First-principles data

| Compound | Symmetry | Case | Functional | Remark | Result |
|---|---|---|---|---|---|
| cubic Cs₂NaErCl₆ | No. 225 | chlorine vacancy (VCl) | r2SCAN+rVV10 with HSE06 band edges | - | zero phonon line (hole capture at charge 0) 4.93 eV; relaxation energy (hole capture at charge 0) 1.14 eV; mean phonon energy (hole capture at charge 0) 19 meV; lower bound on the Huang Rhys factor (hole capture at charge 0) 59.6; classical barrier to nonradiative capture (hole capture at charge 0) 3.15 eV; emission peak if radiative (hole capture at charge 0) 3.79 eV |
| GaPu3S6 | Cmc21 | - | r2SCAN | - | energy above hull 0.0 meV/atom; cohesive energy 4.87 eV/atom; density 6.80 g/cm³; formation energy with spin-orbit coupling -1.812 eV/atom |
| Fm-3m NaCl(100) on P4/nmm PbClF(001) | - | - | r2SCAN+rVV10 with HSE06 band edges | - | valence offset (film less substrate) -0.00251 eV; conduction offset (film less substrate) 2.40 eV |
| tetragonal BaInGa₃ | No. 119 | (001) biaxial strain, ε = +3% | PET-MAD-S 1.6 (machine-learned potential) | - | lowest optical phonon at the zone centre (negative if imaginary) 61.40 cm⁻¹ |
| monoclinic InAlTe₃ | No. 9 | tellurium self-interstitial (Teᵢ), growth conditions most conducive to defect formation | r2SCAN+rVV10 with HSE06 band edges | - | formation energy with Fermi level at valence band top (charge +2) 0.93 eV; formation energy with Fermi level at valence band top (charge +1) 1.04 eV; formation energy with Fermi level at valence band top (charge 0) 1.26 eV; formation energy with Fermi level at valence band top (charge -1) 3.11 eV; formation energy with Fermi level at valence band top (charge -2) 4.36 eV |
| orthorhombic La₂NiSe | No. 63 | - | r2SCAN+rVV10 | - | absorption of a small sphere in water (400 to 700 nm) 28 μm²/μm³; absorption of a small sphere in water (700 to 1350 nm) 8.2 μm²/μm³ |
| tetragonal Fr₂CdH₄ | No. 139 | - | r2SCAN | doubtful: two programs disagree under PBEsol | lowest optical phonon at the zone centre (negative if imaginary) -133.1 cm⁻¹ |
| V2NAs | P63/mmc | - | LDA | - | volume 11.1 Å³/atom |
| rhombohedral Ba₃YScS₆ | No. 167 | temperature: 300 K | r2SCAN+rVV10 | - | cubic forces at classical thermal displacements percent of harmonic 16; four phonon percent of heat carrying phonons scattering 4; tunnelling percent of conductivity 10 |
| KPtPS4 | I4/mcm | - | r2SCAN+rVV10 | - | distance to the next valence band 0.29 eV |
| tetragonal MnPt₂Cu | No. 139 | - | r2SCAN | - | elastic constant (C11) 272 GPa; elastic constant (C12) 159 GPa; elastic constant (C13) 160 GPa; elastic constant (C33) 242 GPa; elastic constant (C44) 99.6 GPa; elastic constant (C66) 119 GPa |
| tetragonal ZrCuAs₂ | No. 129 | - | r2SCAN | - | states at the Fermi level per eV per atom of its element (Zr 4d) 1.09; states at the Fermi level per eV per atom of its element (Cu 3d) 0.080; states at the Fermi level per eV per atom of its element (As 4s) 0.037; states at the Fermi level per eV per atom of its element (As 4p) 0.17 |
| Ag2HgSiS4 | I-42m | - | LDA | - | calculated band gap 0.47 eV |
| Na2SiO3 | Cmc21 | - | r2SCAN | signs depend on the cell's orientation | ions' part of the Pockels coefficient (r33) -0.50 pm/V; ions' part of the Pockels coefficient (r23) 0.24 pm/V; ions' part of the Pockels coefficient (r42) 0.20 pm/V; ions' part of the Pockels coefficient (r51) 0.08 pm/V; ions' part of the Pockels coefficient (r13) 0.07 pm/V |
| CH3KN2O | Pbca | - | r2SCAN+rVV10 | - | volume 10.4 Å³/atom |
| rhombohedral ZnAlPSe | No. 160 | - | r2SCAN | - | thermal pressure at 300 K (a) 1.3 MPa/K; thermal pressure at 300 K (b) 1.3 MPa/K; thermal pressure at 300 K (c) 1.4 MPa/K |
| Li2Sr3Zn2P4 | P-3m1 | - | r2SCAN | - | distance to the next valence band 0.00 eV |
| tetragonal PuIn₃ | No. 123 | - | PBEsol | not the ground state | magnetic moment 0.00 μB/atom |
| orthorhombic OsNbO₄ | No. 29 | - | r2SCAN | - | density 8.72 g/cm³; energy above competing phases 71 meV/atom; cohesive energy 6.33 eV/atom |
| V3GaO8 | Cm | -3.6% uniaxial strain along [010], other dimensions held | r2SCAN | - | magnetic moment 0.17 μB/atom |
| monoclinic Cu₂MgSiSe₃S | No. 8 | - | r2SCAN | - | elastic constant (C44) 37.4 GPa; elastic constant (C55) 38.5 GPa; elastic constant (C66) 17.5 GPa; elastic constant (C15) -0.4 GPa; elastic constant (C25) -0.5 GPa; elastic constant (C35) -0.9 GPa |
| Sr3CaAu | Cm | - | r2SCAN | - | density 3.89 g/cm³ |
| In2Se3-oct on HfNCl | - | - | r2SCAN+rVV10 with HSE06 band edges | this method failed a lab check: barrier for holes | hole barrier from the lower sheet into the upper -0.576 eV |
| Mo2IrNi | Pmmm | - | HSE06 | - | calculated band gap 0.00 eV |
| cubic FrPaS₃ | No. 221 | - | r2SCAN+rVV10 | - | field gradient Vzz (Fr) 0.00 ×10²¹ V/m²; field gradient Vzz (Pa) 0.00 ×10²¹ V/m²; field gradient Vzz (S) 0.024 ×10²¹ V/m²; field gradient's asymmetry (S) 0.00; quadrupole coupling size (S) 0.041 MHz; highest NQR line (S) 0.020 MHz |
| cubic Mo(100) deposited on rhombohedral B(011̄2) | - | - | r2SCAN+rVV10 | - | shortest distance across 2.06 Å; interface dipole -0.73 eV |
| cubic MnCo₂In | No. 225 | - | r2SCAN | - | magnetic moment 1.47 μB/atom |
| cubic TlAs | No. 216 | face: (1 0 0) | r2SCAN+rVV10 | - | mean surface energy of the equilibrium shape 0.48 J/m²; flatness of the equilibrium shape 1; elongation of the equilibrium shape 1; sphericity of the equilibrium shape 0.98; formation energy of a 5 nm particle 0.199 eV per atom; share of the equilibrium shape on {100} 0.0 % |
| Na2TlHoI6 | R3 | - | r2SCAN+rVV10 | - | nearest neighbours (Ho–I) 3.01 Å; nearest neighbours (Na–I) 3.13 Å; nearest neighbours (Tl–I) 3.36 Å |
| hexagonal Mo₂Mn₃Fe | No. 194 | - | r2SCAN | - | plasma frequency 2.48 eV; rms Fermi velocity 1.99 ×10⁵ m/s; resistivity times mean free path 17.1 ×10⁻¹⁶ Ω m²; lowest plasma frequency 2.30 eV; highest plasma frequency 2.82 eV; resistivity times mean free path along best axis 13.0 ×10⁻¹⁶ Ω m² |
| monoclinic ordered In₀.₁₂₅Al₀.₈₇₅N | No. 8 | antisite nitrogen on the aluminum sublattice (NAl), site multiplicity 4, Wyckoff letter b, coordinates 0.34, 0.25, 0.18 | HSE06 | further charges may be stable | zero phonon line (hole capture at charge -1) 2.45 eV; relaxation energy (hole capture at charge -1) 1.02 eV; mean phonon energy (hole capture at charge -1) 78 meV; lower bound on the Huang Rhys factor (hole capture at charge -1) 13.1; classical barrier to nonradiative capture (hole capture at charge -1) 0.50 eV; emission peak if radiative (hole capture at charge -1) 1.43 eV |
| BaLaCuO2(BO3) | P4bm | (100) surface, ending in half a plane of O over O | r2SCAN | - | outer atoms move out from slab middle (O) -0.31 Å |